DFT results

[DFT (r2SCAN)] crystalline HfC electrode on a-ZrO₂, interfacial oxygen 2 nm⁻² (remark: a learned potential made the glass): separated-electrode WF = 5.421 eV, unrelaxed interfacial separation energy per unit area = 3.584 J/m^2
[DFT (r2SCAN)] AuPt electrode on a-HfO₂ (remark: a learned potential made the glass): separated-electrode WF = 5.29 eV, unrelaxed interfacial separation energy per unit area = 1.14 J/m^2